Compound & Case & Theory & Remark & E$_{m}$ along [0 1 0] [eV] \\
\hline
β-Ga$_{2}$O$_{3}$ & V$_{Ga}$-mediated Sn$_{Ga}$ diffusion, q=-2 & RPA+ on HSE06's orbitals & r2SCAN's barrier changed by -0.33 eV from the smaller supercell to the larger, so it may not be converged in the cell's size; r2SCAN's value in the smaller cell, where this and the later corrections are taken, differs from the larger cell's by 0.33 eV; this method missed its lab check & 2.87 \\